Computed values

## Li2MgIr3Ni3Ga3 (space group Imm2)
PET-OMat-S (machine-learned potential) results
unit cell volume: 309.8 Å³
number of atoms in the cell: 24

## SbSeI (space group Pnma)
r²SCAN+rVV10 results
unit cell volume (12 atoms): 384.0 Å³

## Ag₃PS₄ (space group I4̄2m)
PBEsol+D3 results
unit cell volume (Z = 2): 328.2 Å³

## Sc₆Sb₂PS₃ (space group C2/m)
r2SCAN meta-GGA results
unit cell volume: 490.5 Å³
number of atoms in the cell: 24

## Mg₄IrAuIn₂ (space group P6̄m2)
optB88-vdW results
unit cell volume: 164.5 Å³
number of formula units Z: 1

## Zr₃Rh₂Ir (space group Cmmm)
r2SCAN meta-GGA results
unit cell volume: 212.8 Å³
number of formula units Z: 2
volume per atom: 17.73 Å³

## Li2TiN2 (space group P-3m1)
r2SCAN meta-GGA results
unit cell volume: 43.70 Å³
number of atoms in the cell: 5

## rock-salt SrO
MACE-MPA-0 (machine-learned potential) results
unit cell volume: 140.4 Å³
number of atoms in the cell: 8

## Ru₂FeBi (space group Fm3̄m)
BLYP results
unit cell volume (Z = 4): 274.0 Å³

## Mn₂Rh₃Ge (space group P3̄m1)
rVV10 results
unit cell volume (6 atoms): 85.70 Å³

## BaSnScNbO₆ (space group R3m)
DFT (PBEsol) results
unit cell volume (hexagonal axes): 411.3 Å³
number of atoms in the cell: 30

## LiCu₁₅InB₁₅S₃₂ (space group P1)
B3LYP results
unit cell volume (Z = 1): 976.0 Å³